Calculated properties

* C4HN5 (P2_1/c), under uniaxial strain of +1% in the [100] direction: r2SCAN+D3(BJ) longest distance from H to its first shell of neighbours 1.023 Å